Simulation summary

Task: estimate the PBEsol+U result for Ca2GaIrO6 (C2/m).
Answer: electronic permittivity 12.0, ionic permittivity 16.9, refractive index 3.46, birefringence 0.649, reflectance below the gap 0.304 and electronic polarisability 21.0 Å³ per formula unit